{"formula": "Co10Be11Al5", "sg": "P4/mmm", "xc": "PBEsol", "unit cell volume (Z = 1) [Å³]": 245.2}
{"formula": "Ba2SrWO6", "sg": "C2/m", "xc": "PET-OMAD-S (machine-learned potential)", "unit cell volume (Z = 2) [Å³]": 312.2, "volume per atom [Å³]": 15.61}
{"formula": "La4Ti2O4Se5", "sg": "Cmc21", "xc": "r2SCAN", "unit cell volume [Å³]": 2480, "number of formula units Z": 8}
{"formula": "MgPd2Ga", "sg": "Fm-3m", "xc": "PBEsol", "unit cell volume [Å³]": 235.2, "number of formula units Z": 4, "volume per atom [Å³]": 14.70}
{"formula": "CuMgNiCoSe4", "sg": "I-4", "xc": "r²SCAN+rVV10", "unit cell volume [Å³]": 343.5, "number of formula units Z": 2}
{"formula": "Cs2SrSnO4", "sg": "I-4", "xc": "r2SCAN", "unit cell volume [Å³]": 376.3, "number of formula units Z": 2}
{"formula": "AgF", "sg": "P63/mmc", "xc": "PBEsol", "unit cell volume (Z = 2) [Å³]": 69.90}
{"formula": "YTi4Co5", "sg": "P4/mmm", "xc": "r2SCAN", "unit cell volume [Å³]": 143.9, "number of atoms in the cell": 10}